Calculated properties

r2SCAN gives BaCuCrS3 (Cmcm) a total magnetic moment per formula unit of 3.0 μB. r²SCAN+rVV10 predicts that orthorhombic MoOClF (Immm) has a net magnetic moment of 0.00 μB/formula unit. r²SCAN+rVV10 gives monoclinic Tl₃Ce₂USe₆ (C2/m) a magnetic moment of 0.00 μB/formula unit. r2SCAN predicts that tetragonal Na₄CuAu (I422) has a total magnetization per formula unit of 0.00 μ_B. r2SCAN gives trigonal Y₃BCF (P3̄m1) (remark: the magnetic order is undecided) a total magnetic moment of 0.5 μB/formula unit. r²SCAN+rVV10 gives orthorhombic CoIrAl₂O₈ (Immm) (remark: another spin order may be lower) a net magnetic moment of 1.94 μB/formula unit. r²SCAN+U+rVV10 predicts that monoclinic TiNbI₆ (C2/m) has a total spin moment of 2.0 μB per formula unit. r2SCAN predicts that cubic Ti₃Ta₃N (Fd3̄m) has a magnetic moment of 0.00 μB per formula unit. r²SCAN+rVV10 gives rhombohedral CdNiF₆ (R3̄) a net moment of 0.00 μB/formula unit. r²SCAN+U+rVV10 gives orthorhombic Sr₂Fe₂O₅ (Ima2) a net moment per formula unit of 0.00 μB. HSEsol gives La4Al3FeO12 (Im-3m) (remark: another spin order may be lower) a net magnetic moment of 1.0 μB per formula unit. HSE06 gives monoclinic Lu₂Be₂O₅ (C2/c) a total spin moment of 0.00 μB per formula unit.